Computed values

AgZn2AlS4 (space group I-42m); hybrid DFT (HSE06); unit cell volume (Z = 2): 330.4 Å³
zinc-blende cadmium selenide (space group F$\bar{4}$3m, No. 216); DFT (r2SCAN); unit cell volume: 231.8 Å³; number of formula units Z: 4; volume per atom: 28.98 Å³